TiTa2Cr (P4/mmm) by DFT (r2SCAN) -> Néel temperature 138 K, mean-field estimate of the ordering temperature 178 K, Curie-Weiss temperature θCW 156 K, spin-wave bandwidth 215 meV
NaAc3Co2O9 (sodium actinium cobalt oxide) (#150) by r²SCAN+U -> Néel temperature 20 K, mean-field estimate of the ordering temperature 35 K, Curie-Weiss temperature θCW 29 K, spin-wave bandwidth 36 meV, maximum spin-wave velocity 1.7 km s⁻¹, magnon velocity (minimum) 1.4 km s⁻¹
BiNiTaO6 (P42nm) by r²SCAN+U -> Néel temperature 1.0 K, mean-field estimate of the ordering temperature 15 K, Curie-Weiss temperature θCW -18 K
Ti-Pt-Zn compound Ti2PtZn2 (#139) by DFT (r2SCAN) -> Néel temperature 243 K, mean-field estimate of the ordering temperature 462 K, Curie-Weiss temperature θCW 371 K, spin-wave bandwidth 616 meV, maximum spin-wave velocity 24 km s⁻¹
Bi3CoO6 (bismuth cobalt oxide) (#36) by r²SCAN+U -> Néel temperature 26 K, mean-field estimate of the ordering temperature 37 K, Curie-Weiss temperature θCW -9.2 K, spin-wave bandwidth 5.6 meV, maximum spin-wave velocity 2.2 km s⁻¹, magnon velocity (minimum) 1.3 km s⁻¹
C12H12Br2MnN4O2 (#15) by r²SCAN+rVV10 -> Néel temperature 1.7 K, mean-field estimate of the ordering temperature 4.1 K, Curie-Weiss temperature θCW -4.6 K, spin-wave bandwidth 0.45 meV, maximum spin-wave velocity 0.43 km s⁻¹
TlCrF4 (thallium chromium fluoride) (#15) by r²SCAN+U -> Néel temperature 12 K, mean-field estimate of the ordering temperature 25 K, Curie-Weiss temperature θCW -22 K
V-Cr-Al compound V2Cr2Al (#166) by DFT (r2SCAN) (remark: The state that began with all its spins parallel has lost its moments, and lies 56 meV per spin above this order in r2SCAN, which is far less than parallel spins do in the model. So its spins don't follow the model, and none of these values can be relied on) -> Néel temperature 1090 K, mean-field estimate of the ordering temperature 1720 K, Curie-Weiss temperature θCW -2100 K, spin-wave bandwidth 523 meV, maximum spin-wave velocity 120 km s⁻¹, magnon velocity (minimum) 79 km s⁻¹
erythrosiderite (K2FeCl5·H2O) by r²SCAN+U -> Néel temperature 16 K, mean-field estimate of the ordering temperature 25 K, Curie-Weiss temperature θCW -38 K, spin-wave bandwidth 3.3 meV, maximum spin-wave velocity 2.3 km s⁻¹, magnon velocity (minimum) 0.69 km s⁻¹; vs experimental value: Néel temperature 14.1 K (single crystal, deuterated (D2O in place of H2O))
Nb-Fe-Pt compound Nb6FePt (#200) by DFT (r2SCAN) -> Néel temperature 365 K, mean-field estimate of the ordering temperature 475 K, spin-wave bandwidth 100 meV
RbGd2CuSeS3 (#63) by DFT (r2SCAN) -> Néel temperature 8.8 K, mean-field estimate of the ordering temperature 14 K, Curie-Weiss temperature θCW -18 K, spin-wave bandwidth 1.1 meV, maximum spin-wave velocity 0.55 km s⁻¹, magnon velocity (minimum) 0.35 km s⁻¹
MgRhF6 (magnesium rhodium fluoride) (#149) by DFT (r2SCAN) -> Néel temperature 8.6 K, mean-field estimate of the ordering temperature 28 K, Curie-Weiss temperature θCW -26 K, spin-wave bandwidth 15 meV, maximum spin-wave velocity 9.6 km s⁻¹, magnon velocity (minimum) 1.7 km s⁻¹